La-Ag-Zn compound La₂Ag₂Zn (C2/m) / DFT-r2SCAN / energy above hull (E_hull) 25 meV atom⁻¹ / cohesive energy 3.31 eV atom⁻¹ / density of states at the Fermi level 0.92 per eV per atom / bare Sommerfeld coefficient 10.90 mJ/(mol K²) / crystallographic density Dx 7.24 g/cm³
Mg-Ag-Al compound MgAg₄Al₃ (C2/m) / DFT-r2SCAN / energy above hull (E_hull) 39 meV atom⁻¹ / cohesive energy 3.06 eV atom⁻¹ / density of states at the Fermi level 0.18 per eV per atom / bare Sommerfeld coefficient 3.36 mJ/(mol K²) / crystallographic density Dx 6.61 g/cm³